orthorhombic SrYCuTe3 (space group Cmcm, orthorhombic); r²SCAN+rVV10; hole mass (along a) 0.46 m_e; hole mass (along c) 0.48 m_e; hole mass (along b) 1.1 m_e
monoclinic RbKBeI4 (space group P2_1/m, monoclinic); r²SCAN+rVV10; hole mass (along b) 0.48 m_e; hole mass (at 20° from [101]) 6.9 m_e; hole mass (along [10−1]) 21 m_e